Calculated properties

We ran r2SCAN+rVV10 on Cd1 Rb1 Se3 Tl1 (C2, No. 5) and found that its mass per unit volume is 5.52 g/cm³, its E$_{hull}$ (compound itself excluded from the hull) is 1 meV atom⁻¹ and its cohesion energy is 2.89 eV per atom.
We ran DFT-r2SCAN on B4 Mg2 O10 Zr1 (Pc, No. 7) and found that its mass per unit volume is 4.02 g/cm³, its E$_{hull}$ (compound itself excluded from the hull) is 22 meV atom⁻¹ and its cohesion energy is 6.58 eV per atom.
We ran DFT-r2SCAN on Ca1 Hf1 Nb1 O6 Pb1 (P4/nmm, No. 129) and found that its mass per unit volume is 7.626 g/cm³, its mean distance to the closest neighbouring atom is 2.169 Å, its lattice parameter a is 5.733 Å, its cell length c is 8.143 Å and its ⟨d⟩ from the Ca site to its 12 NNs is 2.817 Å.
When Ge1 Sc2 Te4 (C2/m, No. 12) is calculated with vdW-DF3-opt2, the mass per unit volume is 5.45 g/cm³ and the E$_{hull}$ (compound itself excluded from the hull) is 39 meV atom⁻¹.
When Ba3 Mo2 O9 (R$\bar{3}$c, No. 167) is calculated with DFT-r2SCAN, the mass per unit volume is 6.02 g/cm³, the E$_{hull}$ (compound itself excluded from the hull) is 8 meV atom⁻¹ and the cohesion energy is 5.86 eV per atom.
We ran r2SCAN+rVV10 on non-crystalline In$_2$O$_3$-WO$_3$ (molar ratio 66.7:33.3) (remark: a learned potential made the glass) and found that its dens. is 6.84 g/cm³.
When alpha-NaFeO2-type SrHfN2 (R-3m) is calculated with r2SCAN+rVV10, the mass per unit volume is 8.63 g/cm³ and the cohesion energy is 6.23 eV per atom.
We ran vdW-DF-cx on As1 In1 Te3 (P2$_1$/m, No. 11) and found that its mass per unit volume is 6.54 g/cm³, its E$_{hull}$ (compound itself excluded from the hull) is 8 meV atom⁻¹ and its D(E$_F$) is 0.13 per eV per atom.
We ran DFT-r2SCAN on As3 Ca1 Co1 Fe1 Ti1 W1 (P3m1, No. 156) and found that its mass per unit volume is 7.38 g/cm³ and its cohesion energy is 4.73 eV per atom.
We ran DFT-r2SCAN on Hf4B2BiS (P-6m2) and found that its mass per unit volume is 11.60 g/cm³, its E$_{hull}$ (compound itself excluded from the hull) is -4 meV atom⁻¹, its cohesion energy is 6.34 eV per atom and its D(E$_F$) is 0.37 per eV per atom.
When Nb3 O10 U1 (Fddd, No. 70) is calculated with r2SCAN+U, the mass per unit volume is 5.91 g/cm³.
We ran r2SCAN+rVV10 on CsHf2Ta5Bi (P4/nmm) and found that its mass per unit volume is 12.11 g/cm³, its E$_{hull}$ (compound itself excluded from the hull) is 44 meV atom⁻¹, its cohesion energy is 6.58 eV per atom and its D(E$_F$) is 1.08 per eV per atom.
When ordered NaBa$_{0.75}$Sr$_{0.25}$TiTaO$_6$ (R3m, No. 160) is calculated with r2SCAN+rVV10, the mass per unit volume is 6.36 g/cm³, the E$_{hull}$ (compound itself excluded from the hull) is 27 meV atom⁻¹ and the cohesion energy is 6.55 eV per atom.
When ordered Sr$_{0.75}$Ca$_{0.25}$Bi$_3$ (Pm, No. 6) is calculated with r2SCAN+rVV10, the mass per unit volume is 8.57 g/cm³, the E$_{hull}$ (compound itself excluded from the hull) is 47 meV atom⁻¹, the cohesion energy is 2.89 eV per atom and the D(E$_F$) is 0.27 per eV per atom.
When Zn2Ga3Ge5 (P-42m) is calculated with DFT-r2SCAN, the mass per unit volume is 5.61 g/cm³, the E$_{hull}$ (compound itself excluded from the hull) is 142 meV atom⁻¹, the cohesion energy is 2.94 eV per atom and the D(E$_F$) is 0.24 per eV per atom.
When Mg2GeSiN4 (Pmn21) is calculated with r2SCAN+rVV10, the mass per unit volume is 3.85 g/cm³, the E$_{hull}$ (compound itself excluded from the hull) is 54 meV atom⁻¹ and the cohesion energy is 5.01 eV per atom.
When Cr4 Hf1 Nb1 (F$\bar{4}$3m, No. 216) (+1.5% biaxial strain parallel to (110)) is calculated with DFT-r2SCAN, the mass per unit volume is 9.224 g/cm³, the mean distance to the closest neighbouring atom is 2.594 Å, the minimum first-shell coordination distance d$_{min}$ of Hf is 2.876 Å, the longest Hf–neighbour distance in the first coordination sphere is 3.063 Å and the lattice strain Δd/d$_0$ of the (110) planes is -1.482 %.
We ran r2SCAN+rVV10 on non-crystalline HfO$_2$–Lu$_2$O$_3$–Al$_2$O$_3$ (84.4 mol% HfO$_2$, 9.2 mol% Lu$_2$O$_3$, 6.4 mol% Al$_2$O$_3$) (remark: a learned potential made the glass) and found that its dens. is 8.88 g/cm³.
As measured, Ca2SiO4 (α') has a density of 3.31 g/cm³. We ran DFT-r2SCAN on K2NiF4-type Ca$_2$SiO$_4$ and found that its mass per unit volume is 3.87 g/cm³, its E$_{hull}$ (compound itself excluded from the hull) is 157 meV atom⁻¹ and its cohesion energy is 6.04 eV per atom.
When amorphous Si18Ga16As6Te60 is calculated with r2SCAN+rVV10 (remark: a learned potential made the glass), the mass density ρ$_m$ is 4.789 g/cm³, the Young modulus is 21.141 GPa, the mean coordination number ⟨r⟩ is 2.893, the average bond distance is 2.585 Å and the E$_{form}$ is -0.087 eV per atom.
We ran DFT-r2SCAN on Ba1 Co1 Te3 (P6$_3$/mmc, No. 194) and found that its mass per unit volume is 6.35 g/cm³, its E$_{hull}$ (compound itself excluded from the hull) is 239 meV atom⁻¹, its cohesion energy is 3.42 eV per atom and its D(E$_F$) is 0.43 per eV per atom.
We ran r2SCAN+U on Ba2 Ca1 Co1 F14 Nb2 (C2/c, No. 15) and found that its mass per unit volume is 4.74 g/cm³ and its E$_{hull}$ (compound itself excluded from the hull) is 159 meV atom⁻¹.
When amorphous Al74Hf26 oxide is calculated with r2SCAN+rVV10 (remark: a learned potential made the glass), the mass density ρ$_m$ is 5.211 g/cm³, the Young modulus is 154.673 GPa, the avg. CN of cations is 5.084, the average bond distance is 1.901 Å and the E$_{form}$ is -3.356 eV per atom.
In the lab, Cd1 Cs1 Er1 Te3 (Cmcm) shows a density of 6.016 g/cm³ (orthorhombic, calculated from X-ray cell). When Cd1 Cs1 Er1 Te3 (Cmcm, No. 63) is calculated with DFT-r2SCAN, the mass per unit volume is 5.81 g/cm³ and the E$_{hull}$ (compound itself excluded from the hull) is -16 meV atom⁻¹.
When non-crystalline In$_2$O$_3$–MgO–SnO$_2$ (49.3 mol% In$_2$O$_3$, 28.4 mol% MgO, 22.4 mol% SnO$_2$) is calculated with r2SCAN+rVV10 (remark: a learned potential made the glass), the mass density ρ$_m$ is 6.304 g/cm³, the Young modulus is 119.871 GPa, the avg. CN of cations is 5.504, the average bond distance is 2.125 Å and the E$_{form}$ is -1.956 eV per atom.
We ran r2SCAN+rVV10 on Co1 Mo1 S6 Ti1 (Pm, No. 6) and found that its mass per unit volume is 4.27 g/cm³, its E$_{hull}$ (compound itself excluded from the hull) is 57 meV atom⁻¹ and its D(E$_F$) is 0.20 per eV per atom.
We ran DFT-r2SCAN on Ca2 Ir1 Ni3 P4 (P$\bar{4}$m2, No. 115) and found that its mass per unit volume is 6.47 g/cm³.
We ran DFT-r2SCAN on I1 N1 Pr2 (P6$_3$/mmc, No. 194) and found that its mass per unit volume is 7.15 g/cm³, its E$_{hull}$ (compound itself excluded from the hull) is -14 meV atom⁻¹ and its D(E$_F$) is 0.26 per eV per atom.
When non-crystalline SiO$_2$–Y$_2$O$_3$ (75 mol% SiO$_2$, 25 mol% Y$_2$O$_3$) is calculated with r2SCAN+rVV10 (remark: a learned potential made the glass), the mass density ρ$_m$ is 3.589 g/cm³, the Young modulus is 80.892 GPa, the avg. CN of cations is 4.967, the average bond distance is 1.985 Å and the E$_{form}$ is -3.326 eV per atom.
We ran r2SCAN+U on CuFe2V3O12 (P-1) and found that its mass per unit volume is 3.71 g/cm³ and its E$_{hull}$ (compound itself excluded from the hull) is 48 meV atom⁻¹.
We ran rVV10 on ordered In$_2$S$_{0.5}$Se$_{0.5}$ (C2/m, No. 12) and found that its mass per unit volume is 5.502 g/cm³, its mean distance to the closest neighbouring atom is 2.920 Å, its lattice parameter a is 13.27 Å, its lattice parameter b is 4.240 Å, its cell length c is 7.341 Å and its interaxial angle β in the conventional cell is 123.6 degrees.
We ran DFT-r2SCAN on Pt3 Tl1 (Pm$\bar{3}$m, No. 221) and found that its mass per unit volume is 19.53 g/cm³, its E$_{hull}$ (compound itself excluded from the hull) is 48 meV atom⁻¹, its cohesion energy is 4.81 eV per atom and its D(E$_F$) is 0.86 per eV per atom.